First-principles data

PET-OMat-S (machine-learned potential) predicts that tetragonal CuIn5 (#140) has a conventional cell volume of 588.7 Å³ and a number of atoms in the cell of 24.

PET-MAD-S 1.6 (machine-learned potential) predicts that Ge4TeS3 (Pm-3m) has a unit cell volume of 175.1 Å³ and a number of formula units Z of 1.

DFT-PBEsol gives trigonal Al4Cu5Pt (#156) a unit cell volume (10 atoms) of 134.6 Å³.

DFT-PBEsol predicts that monoclinic Li5O4Sb (#12) has a volume of the unit cell (20 atoms) of 221.7 Å³ and a volume per atom of 11.08 Å³.

DFT (r2SCAN) predicts that tetragonal CrF4Mn (#109) has a volume of the unit cell of 317.0 Å³ and a number of atoms in the cell of 24.

DFT (r2SCAN) predicts that orthorhombic BaCu2Te2 (#62) has a cell volume (Z = 4) of 517.8 Å³.

MACE-MPA-0 (machine-learned potential) predicts that hexagonal ClLiNNb (#187) has a unit cell volume (8 atoms) of 102.0 Å³ and a volume per atom of 12.75 Å³.

DFT (LDA) predicts that tetragonal Ru5Si4Ta (#123) has a unit-cell volume (Z = 1) of 127.8 Å³.

r²SCAN+rVV10 gives rhombohedral Br3CaTl (#161) a conventional cell volume (hexagonal axes) of 1020 Å³ and a number of atoms in the cell of 30.

DFT (r2SCAN) predicts that tetragonal Al2STe (#123) has a unit cell volume (4 atoms) of 85.82 Å³.

r²SCAN+rVV10 predicts that triclinic NaCmCl4 (#2) has a cell volume V of 303.6 Å³ and a number of atoms in the cell of 12.

r²SCAN+U+rVV10 gives triclinic Co5NiO12 (#2) a cell volume of 176.9 Å³ and a number of formula units Z of 1.